With r2SCAN+rVV10, we obtain for Ce2H2BrCl3 (P3m1, no. 156) an energy above the ground-state hull of 0.0 meV per atom, an E_coh of 4.34 eV atom⁻¹ and a mass density of 4.31 g/cc.
Calculations on SnPbF6 (R-3, no. 148) with HSE yield a calculated smallest direct band-gap energy Eg,dir of 6.22 eV, a calculated energy gap including spin-orbit interaction of 5.73 eV and a calculated minimum vertical band gap in the presence of SOC of 5.99 eV.
With r2SCAN with HSE06 band edges, we obtain for N_Se in BeCu2SiSe4 (I-42m, no. 121) a trap level Et − Ev (0/−) of 0.08 eV and a trap depth Ec − Et (0/−) of 1.62 eV.
Calculations on marcasite-type NiSe2 (Pnnm) with r²SCAN yield a Ni-projected mean phonon frequency of 162 1/cm and a Se-projected mean phonon frequency of 160 1/cm.
Calculations on CoWY2Si2C (Cm, no. 8) with r²SCAN yield a mean imaginary dielectric constant ε₂ due to interband transitions at wavelengths of 800 to 2500 nm of 26.
Calculations on NpMg2Rb3S6 (C2/m, no. 12) with r2SCAN+rVV10 yield an EFG tensor eigenvalue Vzz for Mg of 0.22 ×10²¹ V/m², an electric field gradient asymmetry η at the magnesium nucleus of 0.43, an absolute value of the nuclear quadrupole coupling constant of magnesium of 1.08 MHz and a highest Mg NQR frequency of 0.313 MHz.
Calculations on p-type carriers in BiCa4NTe (Cmcm, no. 63) with r2SCAN+SOC (remark: The undoped crystal's own electrons and holes change the coefficient by 10 μV/K or more up to 10¹⁸ per cm³ at 900 K, and the second set's often at heavier doping and lower temperature too. Those values hang on the gap, and on giving electrons and holes the same relaxation time. r2SCAN usually makes a gap too narrow. HSE06 gives these bands a gap of 0.87 eV) yield a Seebeck coefficient S at T = 900 K and doping concentration 1e+18 cm⁻³ of 258 μV/K, a Seebeck coefficient S at T = 900 K and doping concentration 1e+19 cm⁻³ of 329 μV/K and a Seebeck coefficient S at T = 900 K and doping concentration 1e+20 cm⁻³ of 168 μV/K.
Calculations on Fe4MnNb (F-43m, no. 216) with r²SCAN yield a wavelength of the dip in R(λ) of 420 nm and a reflectance at the dip minimum of 49 %.
With HSE, we obtain for PbCo2H3P3O9 (Cm, no. 8) a highest Co on-site moment magnitude within atom-centered spheres of 2.66 Bohr magnetons.
Calculations on NiO (I4/mmm) with r²SCAN (remark: not the ground state) yield a magnetic moment per atom of 1.0 Bohr magnetons per atom.
Calculations on Gd2Ir3Ge5 (Ibam) with r²SCAN yield an average QTAIM charge of Gd of 1.66 e, an average QTAIM charge of Ir of -1.20 e and an average QTAIM charge of Ge of 0.06 e.
Calculations on the (110) surface of CdZnGe2As4 (I-4) with r2SCAN+rVV10 yield a surface energy γ of 0.8 J/m^2.
With r²SCAN, we obtain for NbV2Pd6 (C2/m) a free-carrier plasma frequency of 2.08 eV, a √⟨v_F²⟩ of 2.59 ×10⁵ m/s, an interconnect figure of merit ρλ of 32.1 ×10⁻¹⁶ Ω m², an ωp,min of 1.39 eV, a maximum Drude plasma frequency of 2.47 eV and a ρλ product along the best axis of 23.3 ×10⁻¹⁶ Ω m².
With r2SCAN+rVV10, we obtain for BiAlO3 (R-3) an energy separation ΔE to the next valence band of 0.39 eV.
Calculations on NpLaSr2O6 (P2_1/c, no. 14) with r²SCAN yield an average volume per atom of 16 Å3/atom.
With r²SCAN, we obtain for CsSc4Ir2Sn2 (P4/mmm) an average volume per atom of 27 Å3/atom.
Calculations on n-type carriers in SrGe3S4 (Pm, no. 6) with HSE06+SOC yield a max. power factor/τ (T = 300 K) of 5.1 ×10¹⁰ W/(m K² s), a max. power factor/τ (T = 600 K) of 10 ×10¹⁰ W/(m K² s) and a max. power factor/τ (T = 900 K) of 15 ×10¹⁰ W/(m K² s).
In experiments on Li (Im-3m), the C44 is 8.8 GPa (A2, single crystal, 298 K, adiabatic). Calculations on lithium (Im-3m, no. 229) with rVV10 (remark: from a calculation that gave no moduli) yield a stiffness matrix element C44 of 10.9 GPa and a stiffness matrix element C66 of 10.9 GPa.
With r²SCAN, we obtain for NiRu2W (P4/mmm, no. 123) a cell parameter a of 3.826 Å, a unit-cell parameter c of 3.648 Å, a mass density of 13.82 g/cc and an average distance from each atom to its closest neighbor of 2.643 Å.
With r²SCAN, we obtain for NbPbP2O8 (C2/m, no. 12) (remark: without LO-TO splitting) a highest optical phonon frequency at Γ of 1177 1/cm.
With r²SCAN, we obtain for AgYSeS (P2_1, no. 4) (temp. 300 K) a κL,a of 1.4 W m⁻¹ K⁻¹, a lattice thermal conductivity along [010] of 1.5 W m⁻¹ K⁻¹ and a lattice thermal conductivity along the c axis of 1.4 W m⁻¹ K⁻¹.
With SevenNet-0 (machine-learned potential), we obtain for Ba3Tl2O5Se (P4/mmm) an average volume per atom of 21 Å3/atom.
With r2SCAN+D3(BJ)-ATM, we obtain for Si_Al (next to 1 Cl) in Al2Te2ClI (Cm, no. 8) (substituted fraction x = 1/12) (remark: doubtful) an energy of substitution of 2.4 eV.
With r²SCAN, we obtain for Sn12Au4Ba (Im-3, no. 204) a g(EF) of 0.33 per eV per atom.